Simulation summary

Crystal & Symmetry & Theory & Remark & Result \\
\hline
Cu2CdSnTeSe3 & Cm & HSE06+D3 & - & magnetic moment 0.00 μB per formula unit \\
trigonal Ti$_{9}$C$_{2}$N$_{4}$ & P-3c1, #165 & PBEsol & - & total spin moment 0.00 μB per formula unit \\
rhombohedral Sb$_{2}$Te$_{2}$S & R-3m, #166 & rev-vdW-DF2 & - & net moment 0.00 μB per formula unit \\
trigonal MoVS$_{2}$Se$_{2}$ & P3m1, #156 & PBE+D3(BJ) & another spin order may be lower & magnetic moment 0.78 μB per formula unit \\
tetragonal cesium calcium iodide (Cs$_{4}$Ca$_{3}$I$_{10}$) & I4/mmm, #139 & r2SCAN+rVV10 & - & net magnetic moment 0.00 μB/formula unit \\
ScMgPdAl & F-43m & PBEsol & - & total magnetic moment per formula unit 0.00 μB \\
TlUSe2Cl & P21/m & r2SCAN+rVV10 & - & net magnetic moment per formula unit 0.00 μB \\
Zr2TiAgN & P4/mmm & r²SCAN & - & magnetic moment 0.00 μB per formula unit \\
trigonal barium bismuth oxide (BaBi$_{2}$O$_{6}$) & P-31m, #162 & PBEsol & - & net magnetic moment per formula unit 0.00 μB \\
monoclinic Ge$_{3}$Se$_{4}$ & C2/m, #12 & r2SCAN+rVV10 & - & net moment per formula unit 0.00 μB \\
triclinic potassium chromium bromide (K$_{2}$CrBr$_{4}$) & P-1, #2 & r2SCAN+rVV10 & - & net moment 0.00 μB/formula unit \\
rhombohedral indium nitride (In$_{17}$N$_{12}$) & R3m, #160 & r2SCAN+rVV10 & - & magnetic moment 0.00 μB/formula unit \\